Crystal	Space group	Theory	Remark	Net magnetic moment [μB per formula unit]
Sr3Co3O8	P-3m1	r2SCAN+U	-	7.0
As12ReSn2Tc5	Cmc21	r2SCAN+rVV10	-	0.00
Co2La3Sn3	C2/m	r²SCAN	-	0.00
Al4Ba5H6Si4	R-3m	r2SCAN+rVV10	-	0.00
half-Heusler AsMnNi	-	GGA-PBE	-	4.00
AlErO3	R-3c	PBEsol+U+D4	another spin order may be lower	3.0
KLi2NbS4	I-42m	r2SCAN+D3	-	0.00
BaNbO6SrY	F-43m	r²SCAN	-	0.00
S4Se2Ta2Ti	P3m1	r2SCAN+rVV10	-	1.41
SrLuPd	P-62m	r²SCAN	-	0.00
AgBi3Sn2	R-3m	r2SCAN+rVV10	-	0.00
BrCl2La2	C2/m	HSEsol	-	0.00
CoF5Rb3	P4/mbm	PBE+U	another spin order may be lower	3.00
Ni5P6TeO24	R3	r2SCAN+U	-	0.00
CTi2Zr	Pmmn	r²SCAN	-	0.00
GeO6RuY	P312	r2SCAN+rVV10	-	0.00
CaCu2O3	Pmmn	rev-vdW-DF2	-	0.00
AuGaHf	P-6m2	r²SCAN	-	0.00
Mg2SSe	R-3m	r2SCAN+rVV10	-	0.00
Br4CdFe	C2/m	r2SCAN+rVV10	another spin order may be lower	4.00
AlSi2Y3	Pnma	r²SCAN	-	0.47
MnNi5Pt4	P4/m	PBEsol+SOC	doubtful; another spin order may be lower	6.52
Cl2CuF2Tl2	Cmce	r2SCAN+U+rVV10	-	0.00
GaTi2W	P4/mmm	r²SCAN	-	0.00
Ta3V	Pm	r²SCAN	-	0.00
CrF6OSr2	Cc	r²SCAN	another spin order may be lower	2.0
O4TiV	P-421m	LDA+U	other calculations of this phase find no net moment	1.00
Rh2Pt3Cu	P4/mmm	r²SCAN	-	0.00
C4H12CuN2O4	P21/c	optB86b-vdW+U	-	1.00
CuGaPt2	P4/mmm	r²SCAN	-	0.00
PrPd4Ag	P4/mmm	r²SCAN	4f moments left out	0.00
O4SiTi	F-43m	LDA	-	0.00